With DFT (PBEsol), we obtain for monoclinic ZnCd2C3N6 (C2/m) a static relative permittivity of 14.2.
Calculations on La2ScGaO6 (P21/c) with r2SCAN meta-GGA yield a static relative permittivity of 27.8.